Task: estimate the r2SCAN+rVV10 result for SnTe₂ [Ibam].
Answer: conduction-band effective mass 0.31 m_e

Task: estimate the DFT-HSE06 result for HfInIrMg [F4̄3m].
Answer: conduction-band effective mass 0.91 m_e